DFT results

At the r²SCAN+rVV10 level, BaSr3Pd (Cmc2_1) shows a volume of the conventional unit cell (20 atoms) of 941.4 Å³ and a volume per atom of 47.07 Å³.
At the r2SCAN meta-GGA level, Cu3SeS2 (Cmc2_1) shows a cell volume of 434.6 Å³ and a number of atoms in the cell of 24.
According to EAM (force field), TiTaW2 (P4mm) has a volume of the unit cell (Z = 1) of 66.68 Å³ and a volume per atom of 16.67 Å³.
At the DFT (PBE) level, Si4Ge3C (P-43m) shows a volume of the conventional unit cell (Z = 1) of 147.5 Å³.
At the r2SCAN meta-GGA level, AgTa3O8 (P2_1/c) shows a volume of the unit cell (Z = 4) of 598.6 Å³.
According to r2SCAN meta-GGA, ScNiSi (C2/m) has a unit-cell volume (12 atoms) of 178.0 Å³.
According to r2SCAN meta-GGA, NaSmAu5Al6 (I4mm) has a conventional cell volume (Z = 2) of 509.1 Å³ and a volume per atom of 19.58 Å³.
At the r2SCAN meta-GGA level, NaAlSiSe4 (I-4) shows a cell volume V (Z = 2) of 368.4 Å³ and a volume per atom of 26.31 Å³.
According to r²SCAN+D3(BJ), SrCaO4 (C2/m) has a volume of the conventional unit cell of 161.9 Å³ and a number of formula units Z of 2.
According to r²SCAN+D3(BJ), LuS (P63/mmc) has a cell volume of 77.48 Å³ and a number of atoms in the cell of 4.
At the DFT (PBEsol) level, Mg2InSc3Cu6 (Immm) shows a unit cell volume (Z = 2) of 376.8 Å³.
At the HSE06 hybrid DFT level, In4P2AsSb (I-4) shows a unit cell volume (16 atoms) of 455.2 Å³ and a volume per atom of 28.45 Å³.